{"formula": "orthorhombic Sr2Si(100)/cubic Si(100) stack", "xc": "r²SCAN+rVV10 with HSE06 band edges", "valence offset (film less substrate) [eV]": 0.274, "conduction offset (film less substrate) [eV]": -0.0502}
{"formula": "cubic GaAs(110)/tetragonal InGaP2(100) [zincblende (110)] stack", "measured": "the interface of GaAs with Ga0.5In0.5P: conduction band offset 108 meV (Ga0.5In0.5P's edge is the higher, composition x about 0.5, internal photoemission); the interface of In0.5Ga0.5P with GaAs: valence band offset 0.24 eV (in size, capacitance profiling)", "xc": "r²SCAN+rVV10 with HSE06 band edges", "remark": "not checked against measurements", "valence offset (film less substrate) [eV]": 0.41, "conduction offset (film less substrate) [eV]": -0.07}
{"formula": "Fm-3m Rb2O(111) on P63mc CdS(0001)A", "xc": "r²SCAN+rVV10 with HSE06 band edges", "valence offset (film less substrate) [eV]": 0.13, "conduction offset (film less substrate) [eV]": 0.68}
{"formula": "γ-Sr2GeSe4(100)/half-Heusler DyNiSb(110) stack", "xc": "r²SCAN+rVV10 with HSE06 band edges", "remark": "4f levels left out", "valence offset (film less substrate) [eV]": -1.87, "conduction offset (film less substrate) [eV]": 0.332}